Computed values

Cd3ZnSe2Te2 in Cm / PBE / cell volume V (16 atoms): 498.1 Å³ / volume per atom: 31.13 Å³
Au₆SrGe in R3̄m, No. 166 / PET-OMat-S (machine-learned potential) / volume of the conventional unit cell (hexagonal axes, 24 atoms): 545.6 Å³
wurtzite beryllium telluride in P6₃mc, No. 186 / r2SCAN / unit cell volume (Z = 2): 90.60 Å³
Mn6SiB2 in Immm / r2SCAN / cell volume V (Z = 4): 378.0 Å³
Ni3Ag2Cu7 in P-4m2 / PET-OMat-S (machine-learned potential) / unit cell volume (Z = 1): 149.7 Å³ / volume per atom: 12.48 Å³
Ag₂Na₄Br₃Cl₃ in Amm2, No. 38 / PBEsol / volume of the unit cell: 551.7 Å³ / number of formula units Z: 2
Pa₄Li₃KO₁₂ in Im3̄, No. 204 / r2SCAN / conventional cell volume (40 atoms): 551.6 Å³
InBN₂ in P4̄m2, No. 115 / r2SCAN / volume of the unit cell: 40.11 Å³ / number of formula units Z: 1